Simulation summary

According to r2SCAN+rVV10, VTeSe$_{4}$ (P$\bar{1}$) has an E$_{hull}$ of 79 meV per atom, a cohesive energy per atom of 3.40 eV/atom, a DOS(E$_{F}$) of 0.21 per eV per atom, a bare Sommerfeld coefficient of 2.94 mJ/(mol K²), a density of 5.48 g/cc and a SOC-corrected formation energy of -0.358 eV/atom.
According to r²SCAN, monoclinic Cu$_{2}$SiS$_{3}$ (Cc) has a mean atomic volume V$_{at}$ (T = 300 K) of 17.65 Å³/atom, a theoretical density at a temperature of 300 K of 3.94 g/cc, a bulk modulus without zero-point or thermal effects of 88 GPa, a bulk modulus (0 K) of 86 GPa, a bulk modulus (300 K) of 83 GPa and an isobaric heat capacity at 300 K of 132.6 J/(mol K). Experimentally, it has a density of 3.63 g/cm³ (low-temperature).